First-principles data

Formula & Space group & Functional & Remark & Result \\
\hline
amorphous Si56Zr24Al20 oxynitride with 50% N & - & r2SCAN+rVV10 & a learned potential made the glass & vibrational entropy S$_{vib}$ at 300 K 1.62 k_B per atom; zero-point energy per atom 96.1 meV/atom \\
Sr$_{6}$PdZn$_{5}$ & Cmmm, orthorhombic & r²SCAN & - & hull distance 78 meV/atom; E$_{coh}$ 2.06 eV per atom; N(E$_{F}$) 0.73 per eV per atom; γ$_{band}$ 20.8 mJ/(mol K²); density ρ 4.65 g/cm3 \\